Calculated properties

Formula  Space group  Theory  Result
Be2CdZnTe4  P3m1  r2SCAN+D3(BJ)-ATM  cell volume (8 atoms) 213.6 Å³
barium tantalum oxynitride  No. 26  r2SCAN+rVV10  cell volume 139.1 Å³; number of formula units Z 2; volume per atom 13.91 Å³
lithium thallium lutetium fluoride LiTl2LuF6  No. 186  DFT-HSE06  cell volume 337.6 Å³; number of atoms in the cell 20; volume per atom 16.88 Å³
intermetallic Na2MgSn  No. 194  DFT-r2SCAN  cell volume (Z = 2) 220.6 Å³
alpha-quartz SiO2  P3121  DFT-r2SCAN  cell volume (9 atoms) 113.6 Å³
Tl2Hg3Se4  C2/c  DFT-PBEsol  cell volume 977.8 Å³; number of formula units Z 4
Ag2SbAlTe4  No. 5  DFT-HSE06  cell volume 545.0 Å³; number of formula units Z 2
Si6H12N3OP  No. 160  r2SCAN+rVV10  cell volume (hexagonal axes) 851.7 Å³; number of atoms in the cell 69
Al4NP2As  P-4m2  DFT-HSE06  cell volume (Z = 1) 142.7 Å³
intermetallic NbW2  No. 139  PET-MAD-S 1.6 (machine-learned potential)  cell volume (Z = 2) 99.84 Å³; volume per atom 16.64 Å³
Cd2SnSiP4  No. 82  DFT-PBEsol  cell volume (16 atoms) 366.7 Å³
lithium chromium molybdenum oxide Li4Cr3MoO8  No. 5  DFT-HSE06  cell volume 572.8 Å³; number of atoms in the cell 64
UB2O6  Cm  r2SCAN+rVV10  cell volume (Z = 2) 232.2 Å³
intermetallic SrPtGa  No. 62  DFT-r2SCAN  cell volume 262.7 Å³; number of formula units Z 4
CdI2-type GeI2  P-3m1  optB86b-vdW  cell volume (3 atoms) 106.6 Å³; volume per atom 35.52 Å³
layered perovskite Sr2MoO4  I4/mmm  PET-MAD-S 1.6 (machine-learned potential)  cell volume 196.1 Å³; number of atoms in the cell 14